C<sub>17</sub>H<sub>13</sub>BrClNO (P-1, No. 2) by r2SCAN+rVV10 -> electron effective mass along a direction 4° from [100] 2.5 m0, effective electron mass at 23° to the [111] direction 8.8 m0, effective electron mass at 4° to the [01−1] direction 44 m0
YGe<sub>3</sub> (Cmcm, No. 63) by r2SCAN meta-GGA -> yttrium phonon band centre 151 cm^-1, germanium phonon band centre 140 cm^-1
AgBiF4 (P4/mmm), interstitial H, in the growth that favours it most by r2SCAN with HSE06 band edges -> formation energy at the VBM for charge state -1 5.38 eV
TaPt<sub>5</sub> (P4/mmm, No. 123) by DFT (PBEsol) -> atomic volume 15 Å3/atom
CdHg<sub>3</sub>SeTe<sub>3</sub> (Amm2, No. 38) by DFT (PBEsol) -> formation energy from the elements -0.2 eV atom⁻¹
K<sub>2</sub>TaNbO<sub>6</sub> (Cm, No. 8), +2% uniaxial strain along [001] by DD-r2SCANH -> calculated band gap E<sub>g</sub> 4.0 eV; vs measured: unstrained KTa0.5Nb0.5O3 (alloy): band gap = 3.6 eV
HfGe2F8 (C2/m) by r2SCAN and r2SCAN+rVV10 -> total (electronic + ionic) dielectric constant 59
Li<sub>4</sub>Sc<sub>3</sub>NpSe<sub>8</sub> (R-3m, No. 166) by r2SCAN meta-GGA -> energy above the convex hull 22 meV per atom, E<sub>coh</sub> per atom 4.48 eV atom⁻¹, mass per unit volume 4.94 g/cc, formation enthalpy with spin-orbit coupling -1.771 eV atom⁻¹
ScF<sub>3</sub> (scandium trifluoride) (Pm-3m, No. 221), H<sub>i</sub>, in the growth that favours it most by r2SCAN with HSE06 band edges -> formation energy ΔE<sub>f</sub> with the Fermi level at the center of the bandgap 1.15 eV
TaRuAu (I4mm, No. 107) by r2SCAN meta-GGA -> Ru quadrupolar coupling magnitude 193 MHz, frequency of the uppermost Ru NQR line 57.9 MHz
Ho<sub>3</sub>GaO<sub>6</sub> (Cmc2<sub>1</sub>, No. 36) by r2SCAN meta-GGA (remark: 4f levels left out) -> switching energy barrier ΔE (upper limit) 220 meV per atom, polar double-well depth (upper bound) 220 meV per atom, upper bound on the ideal switching field 199 MV/cm, E<sub>nonpolar</sub> − E<sub>polar</sub> 220 meV per atom
Sc<sub>3</sub>AuO (I4/mcm, No. 140), (001) slab by r2SCAN meta-GGA -> γ<sub>surf</sub> 1.6 J/m^2
CoAuIn3 (P3m1), neutral Au interstitial, 30-atom cell, from the pure elements by r2SCAN meta-GGA -> E<sub>form</sub> 1.3 eV
Ca<sub>2</sub>Ir<sub>2</sub>In<sub>3</sub>Al (Cm, No. 8) by r2SCAN meta-GGA -> abs. cross section per particle volume (small sphere in water, 400–700 nm) 19 μm²/μm³, abs. cross section per particle volume (small sphere in water, 700–1350 nm) 6.4 μm²/μm³
Fr<sub>2</sub>ZnS<sub>2</sub> (Ibam, No. 72) by r2SCAN+rVV10 -> d<sub>NN</sub>(Zn–S) 2.39 Å, d<sub>NN</sub>(Fr–S) 3.52 Å
Ir2RhZn (I-4m2) by DFT (PBEsol) -> orientationally averaged ρλ figure of merit 10.54 10⁻¹⁶ Ω m², ab-plane ρ × λ 9.632 10⁻¹⁶ Ω m², ρλ along the c-axis 12.98 10⁻¹⁶ Ω m², ν<sub>VRH</sub> 0.306, longitudinal sound velocity v<sub>l</sub> (polycrystalline) 5.229 km s⁻¹, aggregate shear-wave velocity V<sub>S</sub> 2.766 km s⁻¹
Bi<sub>2</sub>Mg<sub>4</sub>O<sub>9</sub> (P-3c1, No. 165), Sn<sub>Bi</sub>, in equilibrium with the phases into which the crystal would decompose by r2SCAN with HSE06 band edges (remark: further charges may be stable) -> formation energy ΔE<sub>f</sub> with the Fermi level at the center of the bandgap 1.49 eV
Sr<sub>6</sub>Sc<sub>2</sub>Al<sub>4</sub>O<sub>15</sub> (C2, No. 5), at 300 K by r2SCAN meta-GGA -> median free path ℓ of the phonons that carry heat 27 nm, median heat-carrier speed 3.3 km s⁻¹, median τ<sub>ph</sub> (heat carriers) 6.3 ps
V<sub>2</sub>MnRh (P4/mmm, No. 123) by r2SCAN meta-GGA -> saturation magnetization 0.26 T, spin polarization at the Fermi level 27 %
RaBe<sub>2</sub>H<sub>6</sub> (C2/c, No. 15) by HSE06 hybrid DFT -> calculated band gap E<sub>g</sub> 3.5 eV
P213 RuSi(100) on F-43m BAs(100), fit 2 by r2SCAN+rVV10 -> work of separation 2.54 J/m^2, shortest distance across the interface 2.19 Å
NbMo2SiC4 (P3m1) by DFT (PBEsol) -> lowest zone-centre optic mode frequency (negative when imaginary) 107.7 cm^-1
MgHgSi<sub>2</sub>As<sub>4</sub> (I-4, No. 82), n-type conduction by r2SCAN with spin–orbit coupling -> (S²σ/τ)_max at T = 300 K 4.2 ×10¹⁰ W/(m K² s), (S²σ/τ)_max at T = 600 K 15 ×10¹⁰ W/(m K² s), (S²σ/τ)_max at T = 900 K 34 ×10¹⁰ W/(m K² s)
Ta<sub>4</sub>CO<sub>3</sub> (Pm-3m, No. 221) by HSE06 hybrid DFT -> mean density of states in a window of roughly ±0.4 eV centred on E<sub>F</sub> 0.426 states/eV per atom